{"compound": "CuMgAs", "space_group": "No. 186", "method": "DFT-r2SCAN", "unit-cell volume [Å³]": 117.0, "number of atoms in the cell": 6}
{"compound": "monoclinic KO3Cl", "space_group": "P21/m", "method": "MACE-MPA-0 (machine-learned potential)", "unit cell volume (Z = 2) [Å³]": 191.4, "volume per atom [Å³]": 19.14}
{"compound": "Cs3Pu3SbSe8", "space_group": "No. 166", "method": "r2SCAN+rVV10", "cell volume (hexagonal axes) [Å³]": 1566, "number of atoms in the cell": 45, "volume per atom [Å³]": 34.80}
{"compound": "Li2ZnSi", "space_group": "P63/mmc", "method": "DFT-r2SCAN", "cell volume [Å³]": 124.9, "number of formula units Z": 2}
{"compound": "P4Se5", "space_group": "No. 33", "method": "HSE06+D3", "cell volume (36 atoms) [Å³]": 891.4}
{"compound": "HfAu", "space_group": "P4/nmm", "method": "r2SCANh", "unit-cell volume (Z = 2) [Å³]": 77.00}
{"compound": "SmMnGa", "space_group": "No. 129", "method": "MACE-MPA-0 (machine-learned potential)", "cell volume [Å³]": 127.6, "number of formula units Z": 2}
{"compound": "La2Pd4GaAl3", "space_group": "No. 115", "method": "LDA+SOC", "cell volume V [Å³]": 186.6, "number of formula units Z": 1}
{"compound": "CsAg2ZrCl8", "space_group": "P-1", "method": "r2SCAN+rVV10", "unit cell volume (Z = 1) [Å³]": 324.5}
{"compound": "Ba2ZrTiSe6", "space_group": "No. 25", "method": "DFT-PBE", "conventional cell volume [Å³]": 279.6, "number of atoms in the cell": 10}
{"compound": "AgBSe2", "space_group": "No. 122", "method": "DFT-r2SCAN", "cell volume (16 atoms) [Å³]": 305.8}
{"compound": "Be2SiO4", "space_group": "I-42d", "method": "DFT-PBE", "unit cell volume (28 atoms) [Å³]": 233.0, "volume per atom [Å³]": 8.320}
{"compound": "BaMg2S3", "space_group": "Immm", "method": "DFT-r2SCAN", "unit cell volume (12 atoms) [Å³]": 277.8}
{"compound": "C15 ZrCr2", "space_group": "No. 227", "method": "vdW-DF-cx", "volume of the unit cell [Å³]": 351.8, "number of formula units Z": 8}
{"compound": "calcite-type FeBO3", "space_group": "R-3c", "method": "DFT-PBE", "remark": "not the ground state", "cell volume (hexagonal axes) [Å³]": 281.4, "number of atoms in the cell": 30, "volume per atom [Å³]": 9.382}
{"compound": "SnSi2", "space_group": "Imm2", "method": "PET-MAD-S 1.6 (machine-learned potential)", "volume of the conventional unit cell [Å³]": 296.0, "number of atoms in the cell": 12}
{"compound": "SrRh2Se4", "space_group": "No. 62", "method": "r2SCAN+rVV10", "volume of the conventional unit cell (Z = 4) [Å³]": 581.8, "volume per atom [Å³]": 20.78}
{"compound": "Y2SiMoO8", "space_group": "No. 82", "method": "r2SCAN+D3(BJ)-ATM", "unit cell volume [Å³]": 276.8, "number of atoms in the cell": 24}
{"compound": "WRh3As5", "space_group": "P-4c2", "method": "r2SCAN+rVV10", "unit cell volume (Z = 4) [Å³]": 601.9}
{"compound": "AlB3As4", "space_group": "No. 187", "method": "PBE+D3(BJ)", "volume of the conventional unit cell (Z = 1) [Å³]": 162.5}
{"compound": "cassiterite (tin(IV) oxide)", "method": "MACE-MPA-0 (machine-learned potential)", "unit cell volume (Z = 2) [Å³]": 75.20, "volume per atom [Å³]": 12.53}
{"compound": "Y3Ge4", "space_group": "No. 63", "method": "DFT-r2SCAN", "unit cell volume (28 atoms) [Å³]": 620.5, "volume per atom [Å³]": 22.16}
{"compound": "Ga2CrS4", "space_group": "C2/m", "method": "r2SCAN+rVV10", "unit cell volume (Z = 2) [Å³]": 281.5, "volume per atom [Å³]": 20.11}
{"compound": "BaSnO3 (barium metastannate)", "space_group": "No. 74", "method": "PBE+rVV10L", "unit cell volume (20 atoms) [Å³]": 288.1, "volume per atom [Å³]": 14.41}